DFT results

CsNiPaTe3 (space group P21/m) by r2SCAN+rVV10 => energy above hull (E_hull) 47 meV per atom, crystal binding energy relative to isolated atoms 4.27 eV/atom, density of states at the Fermi energy 0.34 per eV per atom, γ_band 4.80 mJ/(mol K²), density ρ 6.50 g/cm^3, formation energy E_f calculated with spin–orbit coupling (SOC) -0.933 eV/atom
Sc5CP2 (space group No. 55) by r²SCAN => energy above hull (E_hull) 24 meV per atom, crystal binding energy relative to isolated atoms 5.40 eV/atom, density of states at the Fermi energy 0.58 per eV per atom, γ_band 10.88 mJ/(mol K²), density ρ 3.63 g/cm^3
Y8Sb3Te4 (space group No. 12) by r2SCAN+rVV10 => energy above hull (E_hull) 71 meV per atom, crystal binding energy relative to isolated atoms 4.91 eV/atom, density of states at the Fermi energy 0.45 per eV per atom, γ_band 16.1 mJ/(mol K²), density ρ 5.82 g/cm^3, formation energy E_f calculated with spin–orbit coupling (SOC) -1.363 eV/atom
VCrAlC (space group No. 186) by r²SCAN => energy above hull (E_hull) 74 meV per atom, crystal binding energy relative to isolated atoms 5.19 eV/atom, density of states at the Fermi energy 0.50 per eV per atom, γ_band 4.76 mJ/(mol K²), density ρ 5.05 g/cm^3
MnPt6Zn (space group P4/mmm) by r²SCAN => energy above hull (E_hull) 0.0 meV per atom, crystal binding energy relative to isolated atoms 5.30 eV/atom, density of states at the Fermi energy 0.74 per eV per atom, γ_band 14.00 mJ/(mol K²), density ρ 18.05 g/cm^3, formation energy E_f calculated with spin–orbit coupling (SOC) -0.422 eV/atom
Tm2Cr2C3 (space group No. 12) by r²SCAN => energy above hull (E_hull) 0.0 meV per atom, density of states at the Fermi energy 0.36 per eV per atom, γ_band 5.95 mJ/(mol K²), density ρ 8.75 g/cm^3, net moment of the non-4f electrons 0.00 μB per formula unit
V2Ni6Pt (space group No. 12) by r²SCAN => energy above hull (E_hull) 33 meV per atom, crystal binding energy relative to isolated atoms 5.01 eV/atom, density of states at the Fermi energy 0.83 per eV per atom, γ_band 17.64 mJ/(mol K²), density ρ 10.49 g/cm^3, formation energy E_f calculated with spin–orbit coupling (SOC) -0.236 eV/atom
BaCa2Si6 (space group Immm) by r²SCAN => energy above hull (E_hull) 109 meV per atom, crystal binding energy relative to isolated atoms 4.13 eV/atom, density of states at the Fermi energy 0.15 per eV per atom, γ_band 3.24 mJ/(mol K²), density ρ 3.04 g/cm^3